Computed values

Cu2ZnSiTe2S2 (C2) / an optimally tuned hybrid (PBE-based) / short-range HFX fraction α_SR (tuned): 31.5 % / Wannier spread Ω of the orbital used for tuning: 3.13 Å²
Cu2BeSnTe4 (I-4) / an optimally tuned hybrid (PBE-based) / short-range HFX fraction α_SR (tuned): 29.6 % / Wannier spread Ω of the orbital used for tuning: 3.31 Å²
rhombohedral K2Sn2O3 (R-3m) / an optimally tuned hybrid (PBE-based) / short-range HFX fraction α_SR (tuned): 39.5 % / Wannier spread Ω of the orbital used for tuning: 4.03 Å²
In6WO12 (R-3) / an optimally tuned hybrid (PBE-based) / short-range HFX fraction α_SR (tuned): 20.7 % / Wannier spread Ω of the orbital used for tuning: 1.21 Å²